formula & space group & functional & result \\
\hline
Br1 K1 O3 Sb2 & R3m & r²SCAN+rVV10 & unit cell volume (hexagonal axes) 485.3 Å³; number of atoms in the cell 21 \\
Co2 Cr1 O6 Sb1 & Cmcm & PBE+U & volume of the unit cell 543.2 Å³; number of atoms in the cell 40 \\
Ca1 Cl6 Sn2 & Amm2 & r²SCAN+rVV10 & cell volume V (18 atoms) 442.3 Å³; volume per atom 24.57 Å³ \\
MgZn3O4 & I4/mmm & DFT-r2SCAN & unit-cell volume (16 atoms) 154.5 Å³ \\
corundum-type Mg$_4$Nb$_2$O$_9$ & - & DFT-HSE06 & cell volume V (30 atoms) 321.6 Å³ \\
As2 Ge2 Mg2 P1 Sb1 & P1 & SevenNet-0 (machine-learned potential) & conventional cell volume (16 atoms) 416.8 Å³ \\
Li3WO5H & P-1 & DFT-r2SCAN & unit cell volume 172.0 Å³; number of atoms in the cell 20 \\
titanium dioxide (TiO$_2$) & P3$_1$21 & DFT (LDA) & unit cell volume 171.8 Å³; number of atoms in the cell 9 \\
Ni8 Sn1 & I4/mmm & DFT-r2SCAN & cell volume V 206.1 Å³; number of formula units Z 2 \\
In1 Zn1 Zr4 & C2/m & PET-OMAD-S (machine-learned potential) & cell volume (Z = 2) 248.4 Å³; volume per atom 20.70 Å³ \\
C2 Ga1 Ta3 & P6$_3$/mmc & SOGGA11 & volume of the unit cell 162.9 Å³; number of atoms in the cell 12 \\
TaW & Cmmm & DFT-r2SCAN & conventional cell volume 67.13 Å³; number of formula units Z 2 \\
half-Heusler TaRuSb & - & r²SCAN+rVV10 & cell volume 231.1 Å³; number of formula units Z 4 \\
Nb1 Pt1 & P2/m & AM05 & cell volume (6 atoms) 95.42 Å³ \\
Cd2 Y1 & Fd$\bar{3}$m & DFT (LDA) & unit-cell volume (Z = 8) 531.9 Å³; volume per atom 22.16 Å³ \\
C$_8$H$_6$N$_2$O$_2$Te$_4$ & P$\bar{1}$ & rVV10 & cell volume V 321.7 Å³; number of atoms in the cell 22 \\